Simulation summary

| formula | symmetry | method | result |
|---|---|---|---|
| AuLa | Cmcm | PBE | unit cell volume (8 atoms) 223.5 Å³; volume per atom 27.94 Å³ |
| Na2HoBiS4 | P2/m | r2SCAN | cell volume (Z = 1) 185.2 Å³ |
| TiCl$_{2}$F$_{2}$ | I4$_{1}$/a | r2SCAN | unit-cell volume (80 atoms) 1791 Å³ |
| Cu3AlS4 | I-42m | PET-MAD-S 1.6 (machine-learned potential) | unit cell volume 285.8 Å³; number of atoms in the cell 16 |
| ThBaRb$_{2}$Se$_{4}$ | P2/m | r2SCAN | cell volume 287.3 Å³; number of atoms in the cell 8 |
| ZnAgNiY | R3m | PBEsol | cell volume (hexagonal axes) 213.6 Å³; number of atoms in the cell 12 |
| HfTi2Al2 | P4/mbm | r2SCAN | unit cell volume (Z = 2) 177.4 Å³ |
| AgMo$_{6}$C | Cm | r2SCAN | conventional cell volume (Z = 20) 2352 Å³ |
| CdNaAs | Pnma | r²SCAN+rVV10 | unit cell volume 267.2 Å³; number of formula units Z 4 |
| TaZr$_{2}$C$_{3}$ | P$\bar{3}$m1 | rev-vdW-DF2 | unit cell volume (Z = 1) 73.99 Å³ |
| TiN | P6$_{3}$/mmc | vdW-DF-C09 | volume of the unit cell (4 atoms) 37.65 Å³ |
| CaClI | P3m1 | LDA | unit cell volume (3 atoms) 92.85 Å³ |
| HfZr3Sb2As2 | P3m1 | SevenNet-0 (machine-learned potential) | cell volume V 179.0 Å³; number of atoms in the cell 8 |
| FeMnMg$_{30}$O$_{32}$ | P4/mmm | r²SCAN+U | unit cell volume (Z = 1) 601.0 Å³; volume per atom 9.390 Å³ |
| RhLaO$_{3}$ | Pnma | r²SCAN+rVV10 | unit-cell volume (Z = 4) 248.2 Å³ |
| Al$_{3}$Nb$_{3}$Si$_{2}$C$_{4}$ | P$\bar{3}$m1 | HSE06 | conventional cell volume 147.3 Å³; number of atoms in the cell 12; volume per atom 12.27 Å³ |
| V$_{2}$NbC$_{2}$ | R$\bar{3}$m | PBEsol | volume of the unit cell (hexagonal axes, 15 atoms) 163.6 Å³ |
| La6IrP2Se3 | C2/m | r²SCAN+rVV10 | volume of the unit cell 667.4 Å³; number of atoms in the cell 24 |
| NaScGe2O6 pyroxene | - | r2SCAN | unit cell volume (40 atoms) 496.8 Å³; volume per atom 12.42 Å³ |
| GeTeF6 | R-3 | PBEsol | unit cell volume (hexagonal axes) 472.5 Å³; number of atoms in the cell 24 |
| Co$_{5}$FeW$_{3}$Ti$_{3}$CaNa$_{2}$As$_{9}$ | Cm | r2SCAN | cell volume 828.5 Å³; number of atoms in the cell 48 |
| V$_{2}$PbO$_{6}$ | P$\bar{3}$1m | HSE06 | volume of the unit cell 113.9 Å³; number of atoms in the cell 9; volume per atom 12.66 Å³ |
| MnGe2Te4 | R-3m | r²SCAN+rVV10 | unit cell volume (hexagonal axes, 21 atoms) 569.1 Å³ |
| WO$_{7}$N$_{2}$ | P$\bar{4}$ | r²SCAN+rVV10 | cell volume V (80 atoms) 1076 Å³ |